Calculated properties

formula & space group & method & result \\
\hline
F$_{2}$NaO$_{4}$SV & P2$_{1}$/c & r2SCAN+U & conventional cell volume 466.9 Å³; number of formula units Z 4; volume per atom 12.97 Å³ \\
Al$_{2}$BGaSb$_{4}$ & Imm2 & r2SCAN & unit cell volume (16 atoms) 423.2 Å³ \\
Cr$_{3}$MoW$_{2}$ & Amm2 & r2SCAN+rVV10 & unit cell volume 163.1 Å³; number of atoms in the cell 12 \\
tetragonal MoNiO$_{6}$Sr$_{2}$ & - & r2SCAN+U & unit-cell volume (Z = 2) 244.0 Å³; volume per atom 12.20 Å³ \\